| crystal | symmetry | method | result |
|---|---|---|---|
| hafnium chloronitride (HfNCl) | No. 166 | optB88-vdW | unit cell volume (hexagonal axes) 309.3 Å³; number of atoms in the cell 18 |
| HfZr2N4 (hafnium zirconium nitride) | No. 62 | r2SCAN+rVV10 | unit-cell volume (Z = 4) 341.6 Å³; volume per atom 12.20 Å³ |